Mn₃Al₄Cr₂O₁₂ [#141] by r2SCAN => volume of the unit cell (Z = 4) 846.7 Å³
PtIn₂GeS₅ [#12] by r²SCAN+rVV10 => volume of the unit cell 752.8 Å³, number of formula units Z 4
WMoSe₄ [#187] by vdW-DF-C09 => volume of the unit cell (6 atoms) 121.2 Å³
Sn3TeSe2 [P3m1] by r²SCAN+rVV10 => volume of the unit cell 171.1 Å³, number of formula units Z 1
NbIr3 [Pm-3m] by PBEsol => volume of the unit cell (4 atoms) 58.51 Å³, volume per atom 14.63 Å³
C19H12F6O [Pc] by r²SCAN+rVV10 => volume of the unit cell 744.0 Å³, number of atoms in the cell 76
Rb₃NaS₂ [#115] by PET-OMat-S (machine-learned potential) => volume of the unit cell 218.5 Å³, number of atoms in the cell 6
Cs₆Au₅I [#12] by r2SCAN => volume of the unit cell (24 atoms) 1201 Å³, volume per atom 50.04 Å³